First-principles data

formula; space group; case; method; remark; result
MgZn3Se4; P-4m2; -; DFT-r2SCAN; -; "elastic constant C13 50.13 GPa; elastic constant C33 84.43 GPa; elastic constant C44 34.52 GPa; Poisson's ratio (Hill average) 0.314; longitudinal speed of sound in a polycrystal 4.497 km/s; transverse speed of sound in a polycrystal 2.344 km/s"
mitrofanovite Pt3Te4; R-3m; at 300 kelvin; r²SCAN+rVV10; -; "median speed (heat carriers along the best direction) 1.4 km/s; median lifetime (heat carriers along the best direction) 24 ps"
HfW2O8; P-3m1; (0001) surface, ending in O over W, from the bulk band edges; DFT-HSE06; -; surface electron affinity 4.90 eV
Rb2KWCl8; P-1; -; r²SCAN+U+rVV10; -; formation energy -1.57 eV per atom
La6Al2GeS14; P3; -; r²SCAN shifted to the HSE06 gap; -; "refractive index at 589 nm (across c) 2.64; refractive index at 589 nm (along c) 2.59"
SrPdP2O7; Imma; mobile holes (h⁺); r²SCAN + SOC; The undoped crystal's own electrons and holes change the coefficient by 10 μV/K or more up to 10¹⁹ per cm³ at 900 K, and the second set's often at heavier doping and lower temperature too. Those values hang on the gap, and on giving electrons and holes the same relaxation time. r2SCAN usually makes a gap too narrow. HSE06 gives these bands a gap of 2.55 eV; "Seebeck coefficient at 600 K (doping 1e+18 per cm³) 694 μV/K; Seebeck coefficient at 600 K (doping 1e+19 per cm³) 498 μV/K; Seebeck coefficient at 600 K (doping 1e+20 per cm³) 298 μV/K; Seebeck coefficient at 600 K (doping 1e+21 per cm³) 84 μV/K"
magnesium vanadium fluoride (MgVF6); P-1; -; r²SCAN+U; -; "elastic constant (C11) 56.9 GPa; elastic constant (C12) -22.4 GPa; elastic constant (C13) 19.6 GPa; elastic constant (C22) 58.3 GPa; elastic constant (C23) 20.7 GPa; elastic constant (C33) 95.9 GPa"
Sc-Zn-Sn compound ScZn2Sn2; Cmcm; -; DFT-r2SCAN; -; "reflectance (450 nm) 67 %; reflectance (550 nm) 64 %; reflectance (633 nm) 63 %; reflectance (650 nm) 62 %"
Y2Fe2In; Cmmm; -; PBEsol+DMFT; -; "largest lasting moment of a d shell in the paramagnet 0.513 μB; largest instantaneous moment of a d shell 1.853 μB; mass enhancement of the quasiparticles 1.442"
Ti-Pt-Zn compound Ti4Pt2Zn5; P2/m; -; DFT-r2SCAN; -; "magnetisation 0.005 T; spin polarisation at Fermi level 3 %"
Ba3SeO6; R-3; -; DFT-r2SCAN; -; "energy above hull 2 meV/atom; cohesive energy 4.79 eV/atom; density 6.15 g/cm³"
W3GeSi5; Fmm2; neutral Ge-on-W antisite (Ge_W) (next to 3 Ge and 7 Si), 27-atom supercell, referenced to the pure elements; r²SCAN+D3(BJ); -; formation energy 5.44 eV
Na2BaNpCl8; P2/m; -; r²SCAN+U; -; volume 31.1 Å³ per atom
cesium manganese oxide (Cs3MnO3); P-1; at 300 kelvin; r²SCAN+U; -; "median free path (heat carriers) 5.5 nm; median speed (heat carriers) 1.5 km/s; median lifetime (heat carriers) 4.0 ps"
RbCdPO4; P21/m; at 300 kelvin; DFT-r2SCAN; -; "median free path (heat carriers) 9.1 nm; median speed (heat carriers) 2.0 km/s; median lifetime (heat carriers) 4.3 ps"
Cs2SI2Cl2Br2; Fmmm; -; r²SCAN+D3(BJ)-ATM; doubtful: it includes the strain energy of another functional's geometry; formation energy -1.18 eV per atom